Computed values

Pd₅Au₂Sn [I4/mmm] | r2SCAN meta-GGA | conventional cell volume 257.3 Å³ | number of atoms in the cell 16
PdPt₅Ge₃ [Amm2] | DFT (PBEsol) | cell volume (18 atoms) 271.8 Å³ | volume per atom 15.10 Å³
Ga₄P₂SbAs [Pm] | DFT (PBEsol) | cell volume 181.2 Å³ | number of formula units Z 1 | volume per atom 22.64 Å³
Pd₈AuSe₂ [Cm] | r2SCAN meta-GGA | unit-cell volume 354.0 Å³ | number of atoms in the cell 22 | volume per atom 16.09 Å³
TiW₂ [Fmmm] | DFT (PBEsol) | conventional cell volume (Z = 4) 187.9 Å³ | volume per atom 15.66 Å³
K3TbCl6 [P21/c] | r2SCAN meta-GGA | cell volume 622.6 Å³ | number of atoms in the cell 20
IrHgSe₄ [P2/m] | SevenNet-0 (machine-learned potential) | unit-cell volume 146.1 Å³ | number of formula units Z 1
In₄P₃Bi [Amm2] | SOGGA | volume of the unit cell 446.1 Å³ | number of formula units Z 2 | volume per atom 27.88 Å³
Ca₂PbSnSe₄ [Imm2] | r2SCAN+rVV10 | unit cell volume 865.0 Å³ | number of atoms in the cell 32
ordered Mg₀.₅Zn₀.₅Te [Pmn2₁] | DFT (PBEsol) | unit cell volume (8 atoms) 244.8 Å³
PbCdSSe [P3m1] | PET-MAD-S 1.6 (machine-learned potential) | cell volume V 99.71 Å³ | number of atoms in the cell 4
W₂RuIr [C2/m] | r2SCAN meta-GGA | cell volume 238.0 Å³ | number of formula units Z 4 | volume per atom 14.88 Å³
antiperovskite Ti₃InC | PET-OMat-S (machine-learned potential) | unit-cell volume (Z = 1) 76.57 Å³ | volume per atom 15.31 Å³
LaFeNi₄ [P-6m2] | DFT (PBEsol) | unit cell volume (Z = 1) 83.80 Å³
Sc2ZrN [Immm] | HSE06 hybrid DFT | cell volume (Z = 2) 146.5 Å³
ZnMg₂ [I4/mcm] | r2SCAN meta-GGA | cell volume V 233.3 Å³ | number of formula units Z 4